C13H18N2O (No. 4); r2SCAN+rVV10; N 2p PDOS per atom integrated over occupied states: 3.8; barycentre of the filled part of the N 2p band referenced to the valence band edge Ev: -4.56 eV
NaPbScF6 (No. 163); DFT (r2SCAN); Pb 6s PDOS per atom integrated over occupied states: 1.9; barycentre of the filled part of the Pb 6s band referenced to the valence band edge Ev: -4.14 eV; Pb 6p PDOS per atom integrated over occupied states: 0.6; barycentre of the filled part of the Pb 6p band referenced to the valence band edge Ev: -3.30 eV; Sc 3d PDOS per atom integrated over occupied states: 1.0; barycentre of the filled part of the Sc 3d band referenced to the valence band edge Ev: -3.15 eV
C9H6Cl2N2S (No. 14); r2SCAN+rVV10; C 2p PDOS per atom integrated over occupied states: 2.7; barycentre of the filled part of the C 2p band referenced to the valence band edge Ev: -5.77 eV; H 1s PDOS per atom integrated over occupied states: 0.6; barycentre of the filled part of the H 1s band referenced to the valence band edge Ev: -7.08 eV; N 2p PDOS per atom integrated over occupied states: 3.7; barycentre of the filled part of the N 2p band referenced to the valence band edge Ev: -5.37 eV
ZrFeAl4 (No. 51); DFT (r2SCAN); Zr 4d PDOS per atom integrated over occupied states: 3.1; centre of gravity of the occupied Zr 4d states with respect to the Fermi energy: -2.42 eV; Fe 3d PDOS per atom integrated over occupied states: 7.2; centre of gravity of the occupied Fe 3d states with respect to the Fermi energy: -2.00 eV; Al 3p PDOS per atom integrated over occupied states: 2.2; centre of gravity of the occupied Al 3p states with respect to the Fermi energy: -4.01 eV
Sr3Mg2In7 (No. 166); DFT (r2SCAN); In 5s PDOS per atom integrated over occupied states: 1.3; centre of gravity of the occupied In 5s states with respect to the Fermi energy: -5.47 eV; In 5p PDOS per atom integrated over occupied states: 2.6; centre of gravity of the occupied In 5p states with respect to the Fermi energy: -2.66 eV
TaW (P21/m); DFT (r2SCAN); Ta 5d PDOS per atom integrated over occupied states: 4.0; centre of gravity of the occupied Ta 5d states with respect to the Fermi energy: -2.07 eV; W 5d PDOS per atom integrated over occupied states: 5.0; centre of gravity of the occupied W 5d states with respect to the Fermi energy: -2.27 eV
Y2Mo4Al3C3 i-MAX phase; DFT (r2SCAN); C 2p PDOS per atom integrated over occupied states: 3.1; centre of gravity of the occupied C 2p states with respect to the Fermi energy: -4.49 eV
Ba3Ga3N5 (No. 15); DFT (r2SCAN); Ba 5p PDOS per atom integrated over occupied states: 5.9; barycentre of the filled part of the Ba 5p band referenced to the valence band edge Ev: -12.34 eV; Ga 4s PDOS per atom integrated over occupied states: 0.8; barycentre of the filled part of the Ga 4s band referenced to the valence band edge Ev: -7.22 eV; Ga 4p PDOS per atom integrated over occupied states: 1.1; barycentre of the filled part of the Ga 4p band referenced to the valence band edge Ev: -3.02 eV
AgGa3As2Se2 (No. 115); DFT (r2SCAN); Ag 4d PDOS per atom integrated over occupied states: 9.9; barycentre of the filled part of the Ag 4d band referenced to the valence band edge Ev: -3.48 eV; Ga 4s PDOS per atom integrated over occupied states: 1.1; barycentre of the filled part of the Ga 4s band referenced to the valence band edge Ev: -7.32 eV; Ga 4p PDOS per atom integrated over occupied states: 1.8; As 4s PDOS per atom integrated over occupied states: 1.4
RbCeAlS4 (No. 11); r2SCAN+rVV10; Rb 4p PDOS per atom integrated over occupied states: 6.0; barycentre of the filled part of the Rb 4p band referenced to the valence band edge Ev: -10.16 eV; Ce 5d PDOS per atom integrated over occupied states: 2.0; Ce 4f PDOS per atom integrated over occupied states: 1.0; barycentre of the filled part of the Ce 4f band referenced to the valence band edge Ev: -1.19 eV; Al 3p PDOS per atom integrated over occupied states: 1.6
C20H13NO2 (No. 4); r2SCAN+rVV10; C 2p PDOS per atom integrated over occupied states: 2.7; barycentre of the filled part of the C 2p band referenced to the valence band edge Ev: -4.89 eV; H 1s PDOS per atom integrated over occupied states: 0.7; barycentre of the filled part of the H 1s band referenced to the valence band edge Ev: -5.52 eV; O 2p PDOS per atom integrated over occupied states: 4.3; barycentre of the filled part of the O 2p band referenced to the valence band edge Ev: -4.51 eV
ScGeTaO6 (No. 102); DFT (r2SCAN); Sc 3d PDOS per atom integrated over occupied states: 1.1; barycentre of the filled part of the Sc 3d band referenced to the valence band edge Ev: -3.15 eV; Ge 4s PDOS per atom integrated over occupied states: 0.6; barycentre of the filled part of the Ge 4s band referenced to the valence band edge Ev: -7.95 eV; Ge 4p PDOS per atom integrated over occupied states: 0.9; barycentre of the filled part of the Ge 4p band referenced to the valence band edge Ev: -5.09 eV
Ta3SBr6Cl (No. 156); r2SCAN+rVV10; Ta 5d PDOS per atom integrated over occupied states: 3.8; barycentre of the filled part of the Ta 5d band referenced to the valence band edge Ev: -2.77 eV; S 3p PDOS per atom integrated over occupied states: 4.3; barycentre of the filled part of the S 3p band referenced to the valence band edge Ev: -3.50 eV; Br 4p PDOS per atom integrated over occupied states: 5.2; barycentre of the filled part of the Br 4p band referenced to the valence band edge Ev: -3.92 eV
Au5InSb (No. 123); DFT (r2SCAN); Au 5d PDOS per atom integrated over occupied states: 9.7; centre of gravity of the occupied Au 5d states with respect to the Fermi energy: -4.66 eV; In 5s PDOS per atom integrated over occupied states: 1.4; centre of gravity of the occupied In 5s states with respect to the Fermi energy: -6.16 eV; In 5p PDOS per atom integrated over occupied states: 2.4; centre of gravity of the occupied In 5p states with respect to the Fermi energy: -4.32 eV
Sc2Pt4Si3 (No. 64); DFT (r2SCAN); Sc 3d PDOS per atom integrated over occupied states: 1.8; centre of gravity of the occupied Sc 3d states with respect to the Fermi energy: -2.60 eV; Pt 5d PDOS per atom integrated over occupied states: 8.9; centre of gravity of the occupied Pt 5d states with respect to the Fermi energy: -4.52 eV; Si 3p PDOS per atom integrated over occupied states: 3.0; centre of gravity of the occupied Si 3p states with respect to the Fermi energy: -4.77 eV
Pt2Ag2Au3 (C2/m); DFT (r2SCAN); Pt 5d PDOS per atom integrated over occupied states: 9.1; centre of gravity of the occupied Pt 5d states with respect to the Fermi energy: -2.69 eV; Ag 4d PDOS per atom integrated over occupied states: 9.9; centre of gravity of the occupied Ag 4d states with respect to the Fermi energy: -4.51 eV; Au 5d PDOS per atom integrated over occupied states: 9.8; centre of gravity of the occupied Au 5d states with respect to the Fermi energy: -4.28 eV
La11Rh4Ag9 (No. 65); DFT (r2SCAN); Ag 4d PDOS per atom integrated over occupied states: 9.7; centre of gravity of the occupied Ag 4d states with respect to the Fermi energy: -4.97 eV
MnTa4C2S4 (P2/m); DFT (r2SCAN); Mn 3d PDOS per atom integrated over occupied states: 5.4; centre of gravity of the occupied Mn 3d states with respect to the Fermi energy: -4.03 eV; Ta 5d PDOS per atom integrated over occupied states: 3.8; C 2p PDOS per atom integrated over occupied states: 3.4; centre of gravity of the occupied C 2p states with respect to the Fermi energy: -5.31 eV; S 3p PDOS per atom integrated over occupied states: 4.7
C13H10IN3O7 (No. 2); r2SCAN+rVV10; N 2p PDOS per atom integrated over occupied states: 2.5; barycentre of the filled part of the N 2p band referenced to the valence band edge Ev: -8.01 eV; I 5p PDOS per atom integrated over occupied states: 4.9; barycentre of the filled part of the I 5p band referenced to the valence band edge Ev: -1.16 eV
C10H21NO3 (P21); r2SCAN+rVV10; N 2p PDOS per atom integrated over occupied states: 2.5; barycentre of the filled part of the N 2p band referenced to the valence band edge Ev: -6.29 eV
NbFeB4 (P6/mmm); DFT (r2SCAN); Nb 4d PDOS per atom integrated over occupied states: 4.1; centre of gravity of the occupied Nb 4d states with respect to the Fermi energy: -4.54 eV; Fe 3d PDOS per atom integrated over occupied states: 6.7; centre of gravity of the occupied Fe 3d states with respect to the Fermi energy: -2.99 eV; B 2p PDOS per atom integrated over occupied states: 2.6; centre of gravity of the occupied B 2p states with respect to the Fermi energy: -6.16 eV
BaZrF6 (barium hexafluorozirconate) (No. 67); DFT (r2SCAN); Ba 5p PDOS per atom integrated over occupied states: 5.9; barycentre of the filled part of the Ba 5p band referenced to the valence band edge Ev: -8.22 eV; Zr 4d PDOS per atom integrated over occupied states: 1.5; barycentre of the filled part of the Zr 4d band referenced to the valence band edge Ev: -2.56 eV; F 2p PDOS per atom integrated over occupied states: 5.6; barycentre of the filled part of the F 2p band referenced to the valence band edge Ev: -1.33 eV
BaZnIn3 (I-4m2); DFT (r2SCAN); In 5p PDOS per atom integrated over occupied states: 2.6; centre of gravity of the occupied In 5p states with respect to the Fermi energy: -2.58 eV
Cs2Mo2O5(HAsO4)2·H2O (No. 2); DFT (r2SCAN); As 4s PDOS per atom integrated over occupied states: 0.5; barycentre of the filled part of the As 4s band referenced to the valence band edge Ev: -8.44 eV; As 4p PDOS per atom integrated over occupied states: 1.2; barycentre of the filled part of the As 4p band referenced to the valence band edge Ev: -4.46 eV; O 2p PDOS per atom integrated over occupied states: 4.9; barycentre of the filled part of the O 2p band referenced to the valence band edge Ev: -2.00 eV
V6CrSn (No. 200); DFT (r2SCAN); Sn 5p PDOS per atom integrated over occupied states: 3.2; centre of gravity of the occupied Sn 5p states with respect to the Fermi energy: -3.69 eV
ScVP (No. 62); DFT (r2SCAN); Sc 3d PDOS per atom integrated over occupied states: 2.1; centre of gravity of the occupied Sc 3d states with respect to the Fermi energy: -2.04 eV; V 3d PDOS per atom integrated over occupied states: 4.1; centre of gravity of the occupied V 3d states with respect to the Fermi energy: -1.52 eV; P 3p PDOS per atom integrated over occupied states: 3.9; centre of gravity of the occupied P 3p states with respect to the Fermi energy: -4.10 eV
Sr2CaTi3O9 (Pm); DFT (r2SCAN); Ti 3d PDOS per atom integrated over occupied states: 2.0; barycentre of the filled part of the Ti 3d band referenced to the valence band edge Ev: -3.19 eV; O 2p PDOS per atom integrated over occupied states: 5.1; barycentre of the filled part of the O 2p band referenced to the valence band edge Ev: -2.14 eV
C26H34Cl4NOPPd (No. 1); r2SCAN+rVV10; N 2p PDOS per atom integrated over occupied states: 3.7; barycentre of the filled part of the N 2p band referenced to the valence band edge Ev: -4.70 eV; H 1s PDOS per atom integrated over occupied states: 0.7; barycentre of the filled part of the H 1s band referenced to the valence band edge Ev: -5.00 eV; Pd 4d PDOS per atom integrated over occupied states: 8.8; barycentre of the filled part of the Pd 4d band referenced to the valence band edge Ev: -1.88 eV
Ba2Au7Ge (P-4m2); DFT (r2SCAN); Ge 4p PDOS per atom integrated over occupied states: 3.2; centre of gravity of the occupied Ge 4p states with respect to the Fermi energy: -2.82 eV
La2MgCo5B2 (No. 127); DFT (r2SCAN); La 5d PDOS per atom integrated over occupied states: 2.7; centre of gravity of the occupied La 5d states with respect to the Fermi energy: -2.64 eV; La 4f PDOS per atom integrated over occupied states: 0.3; centre of gravity of the occupied La 4f states with respect to the Fermi energy: -1.56 eV; Co 3d PDOS per atom integrated over occupied states: 7.9; centre of gravity of the occupied Co 3d states with respect to the Fermi energy: -1.77 eV
Sc4AlC2Bi (No. 187); DFT (r2SCAN); Sc 3d PDOS per atom integrated over occupied states: 1.7; Al 3p PDOS per atom integrated over occupied states: 2.3; centre of gravity of the occupied Al 3p states with respect to the Fermi energy: -1.64 eV; C 2p PDOS per atom integrated over occupied states: 3.5; centre of gravity of the occupied C 2p states with respect to the Fermi energy: -2.23 eV; Bi 6s PDOS per atom integrated over occupied states: 1.8
CaPd3Sn2 (No. 191); DFT (r2SCAN); Pd 4d PDOS per atom integrated over occupied states: 9.4; centre of gravity of the occupied Pd 4d states with respect to the Fermi energy: -3.28 eV; Sn 5s PDOS per atom integrated over occupied states: 1.4; centre of gravity of the occupied Sn 5s states with respect to the Fermi energy: -8.16 eV; Sn 5p PDOS per atom integrated over occupied states: 2.9; centre of gravity of the occupied Sn 5p states with respect to the Fermi energy: -3.53 eV